First-principles data

Zn3MgS4 (I-42m), at 600 K; DFT (r2SCAN); cutoff frequency for 50% of the phonon heat transport in 100 nm grains 59 cm⁻¹; cutoff frequency for 90% of the phonon heat transport in 100 nm grains 122 cm⁻¹
V2Cr4O9 (P-3c1), at 300 K; r²SCAN+U; cutoff frequency for 50% of the phonon heat transport in 100 nm grains 137 cm⁻¹; cutoff frequency for 90% of the phonon heat transport in 100 nm grains 281 cm⁻¹
Au3K3As2 (R-3m), at 300 K; r²SCAN+rVV10; cutoff frequency for 50% of the phonon heat transport in 100 nm grains 25 cm⁻¹; cutoff frequency for 90% of the phonon heat transport in 100 nm grains 119 cm⁻¹
Ag2MgMnO4 (P2/m), at 600 K; r²SCAN+U; cutoff frequency for 50% of the phonon heat transport in 100 nm grains 146 cm⁻¹; cutoff frequency for 90% of the phonon heat transport in 100 nm grains 355 cm⁻¹
frohbergite (iron ditelluride), at 300 K; DFT (r2SCAN); cutoff frequency for 50% of the phonon heat transport in 100 nm grains 88 cm⁻¹; cutoff frequency for 90% of the phonon heat transport in 100 nm grains 156 cm⁻¹
NiV2O10P2 (P2_1/c), at 300 K; r²SCAN+U; cutoff frequency for 50% of the phonon heat transport in 100 nm grains 84 cm⁻¹; cutoff frequency for 90% of the phonon heat transport in 100 nm grains 313 cm⁻¹
NaY3SiS7 (P63), at 300 K; DFT (r2SCAN); cutoff frequency for 50% of the phonon heat transport in 100 nm grains 54 cm⁻¹; cutoff frequency for 90% of the phonon heat transport in 100 nm grains 154 cm⁻¹
Ca4SbPO (I4mm), at 300 K; DFT (r2SCAN); cutoff frequency for 50% of the phonon heat transport in 100 nm grains 68 cm⁻¹; cutoff frequency for 90% of the phonon heat transport in 100 nm grains 299 cm⁻¹
GdLa15O24 (C2), at 300 K; DFT (r2SCAN); cutoff frequency for 50% of the phonon heat transport in 100 nm grains 57 cm⁻¹; cutoff frequency for 90% of the phonon heat transport in 100 nm grains 129 cm⁻¹
Cr4ZnCuS8 (F-43m), at 300 K; DFT (r2SCAN); cutoff frequency for 50% of the phonon heat transport in 100 nm grains 79 cm⁻¹; cutoff frequency for 90% of the phonon heat transport in 100 nm grains 173 cm⁻¹
SrMg3P4O14 (P2_1/c), at 300 K; DFT (r2SCAN); cutoff frequency for 50% of the phonon heat transport in 100 nm grains 76 cm⁻¹; cutoff frequency for 90% of the phonon heat transport in 100 nm grains 227 cm⁻¹
Sn2PtFeTa2 (I-42d), at 300 K; DFT (r2SCAN); cutoff frequency for 50% of the phonon heat transport in 100 nm grains 71 cm⁻¹; cutoff frequency for 90% of the phonon heat transport in 100 nm grains 140 cm⁻¹
MgCa5S6 (C2/m), at 600 K; DFT (r2SCAN); cutoff frequency for 50% of the phonon heat transport in 100 nm grains 97 cm⁻¹; cutoff frequency for 90% of the phonon heat transport in 100 nm grains 229 cm⁻¹
InLaBa3Se6 (R-3c), at 300 K; r²SCAN+rVV10; cutoff frequency for 50% of the phonon heat transport in 100 nm grains 42 cm⁻¹; cutoff frequency for 90% of the phonon heat transport in 100 nm grains 122 cm⁻¹
Mn2SrBaO5 (P4/mmm), at 300 K; r²SCAN+U; cutoff frequency for 50% of the phonon heat transport in 100 nm grains 119 cm⁻¹; cutoff frequency for 90% of the phonon heat transport in 100 nm grains 285 cm⁻¹
ZnSrAsO (P-3m1), at 300 K; DFT (r2SCAN); cutoff frequency for 50% of the phonon heat transport in 100 nm grains 74 cm⁻¹; cutoff frequency for 90% of the phonon heat transport in 100 nm grains 156 cm⁻¹
Ba4NaB3N6 (Im-3m), at 300 K; DFT (r2SCAN); cutoff frequency for 50% of the phonon heat transport in 100 nm grains 53 cm⁻¹; cutoff frequency for 90% of the phonon heat transport in 100 nm grains 122 cm⁻¹
Cr2Ag2GeS6 (C2/m), at 300 K; DFT (r2SCAN); cutoff frequency for 50% of the phonon heat transport in 100 nm grains 93 cm⁻¹; cutoff frequency for 90% of the phonon heat transport in 100 nm grains 180 cm⁻¹
RbC4O2N2H3S (C2/m), at 300 K; DFT (r2SCAN); cutoff frequency for 50% of the phonon heat transport in 100 nm grains 64 cm⁻¹; cutoff frequency for 90% of the phonon heat transport in 100 nm grains 485 cm⁻¹
SmTlS2 (R-3m), at 300 K; r²SCAN+rVV10; cutoff frequency for 50% of the phonon heat transport in 100 nm grains 83 cm⁻¹; cutoff frequency for 90% of the phonon heat transport in 100 nm grains 187 cm⁻¹
FeLiGe2O6 (C2/c), at 600 K; r²SCAN+U; cutoff frequency for 50% of the phonon heat transport in 100 nm grains 77 cm⁻¹; cutoff frequency for 90% of the phonon heat transport in 100 nm grains 205 cm⁻¹
SrBaSi (Pnma), at 600 K; DFT (r2SCAN); cutoff frequency for 50% of the phonon heat transport in 100 nm grains 37 cm⁻¹; cutoff frequency for 90% of the phonon heat transport in 100 nm grains 119 cm⁻¹
Y2Zr2O7 (C2/m), at 300 K; DFT (r2SCAN); cutoff frequency for 50% of the phonon heat transport in 100 nm grains 66 cm⁻¹; cutoff frequency for 90% of the phonon heat transport in 100 nm grains 345 cm⁻¹
WCrBiO6 (P4_2nm), at 300 K; r²SCAN+U; cutoff frequency for 50% of the phonon heat transport in 100 nm grains 70 cm⁻¹; cutoff frequency for 90% of the phonon heat transport in 100 nm grains 385 cm⁻¹
InBiBa2S5 (Cmc2_1), at 300 K; r²SCAN+rVV10; cutoff frequency for 50% of the phonon heat transport in 100 nm grains 45 cm⁻¹; cutoff frequency for 90% of the phonon heat transport in 100 nm grains 108 cm⁻¹
SrNiCoF6 (P-31c), at 300 K; r²SCAN+U; cutoff frequency for 50% of the phonon heat transport in 100 nm grains 61 cm⁻¹; cutoff frequency for 90% of the phonon heat transport in 100 nm grains 153 cm⁻¹
Mn3PSe8 (R-3m), at 300 K; r²SCAN+rVV10; cutoff frequency for 50% of the phonon heat transport in 100 nm grains 70 cm⁻¹; cutoff frequency for 90% of the phonon heat transport in 100 nm grains 125 cm⁻¹
Sr2Mn3H2P4O16 (P2_1/c), at 300 K; r²SCAN+U; cutoff frequency for 50% of the phonon heat transport in 100 nm grains 50 cm⁻¹; cutoff frequency for 90% of the phonon heat transport in 100 nm grains 248 cm⁻¹
SrTiO3 (P21/m), at 300 K; DFT (r2SCAN); cutoff frequency for 50% of the phonon heat transport in 100 nm grains 86 cm⁻¹; cutoff frequency for 90% of the phonon heat transport in 100 nm grains 402 cm⁻¹
Si (C2/m), at 300 K; DFT (r2SCAN); cutoff frequency for 50% of the phonon heat transport in 100 nm grains 142 cm⁻¹; cutoff frequency for 90% of the phonon heat transport in 100 nm grains 277 cm⁻¹
Pt2KS3 (R-3m), at 600 K; DFT (r2SCAN); cutoff frequency for 50% of the phonon heat transport in 100 nm grains 42 cm⁻¹; cutoff frequency for 90% of the phonon heat transport in 100 nm grains 171 cm⁻¹
K3ScP2 (Ibam), at 600 K; r²SCAN+rVV10; cutoff frequency for 50% of the phonon heat transport in 100 nm grains 49 cm⁻¹; cutoff frequency for 90% of the phonon heat transport in 100 nm grains 189 cm⁻¹